PbFe12O19 (P63/mmc) by DFT-r2SCAN => net magnetic moment μ 0.62 μB per atom [experiment: saturation moment per atom = 0.581 μB (M-type hexaferrite)]
Ga2SnTe (I-42d) by DFT-HSE06 => net magnetic moment μ 0.00 μB per atom